First-principles data

formula	symmetry	method	remark	result
TlSrUCl6	P-31c	r²SCAN+U	-	electrons per atom (filled shells, Tl 6s) 2.0; band centre from the valence band top (filled shells, Tl 6s) -5.17 eV; electrons per atom (filled shells, Tl 6p) 0.6; electrons per atom (filled shells, U 6d) 1.6; electrons per atom (filled shells, U 5f) 3.2; band centre from the valence band top (filled shells, U 5f) -0.06 eV
luzonite-type In3GaAs4	P-43m	r²SCAN+rVV10	-	bulk modulus 63 GPa
Cs5P2I(211) slab	I4/mcm	r²SCAN+rVV10	perhaps lowered by a distortion	surface energy 0.3 J/m2
Li3Ag2Ge3	Pn-3m	r²SCAN	-	interband ε2 (0.5 eV) 73; interband ε2 (0.75 eV) 50; interband ε2 (1 eV) 50; interband ε2 (1.25 eV) 50; interband ε2 (1.5 eV) 47; interband ε2 (2 eV) 20